Calculated properties

At the r²SCAN level, Cs$_{2}$S$_{2}$O$_{6}$ [P6$_{3}$mc] shows a bulk modulus K of 15 GPa. In experiments on Cs2S2O6 (hexagonal), the bulk modulus is 14.97 GPa (293 K, adiabatic, Hill average of single-crystal constants, optical).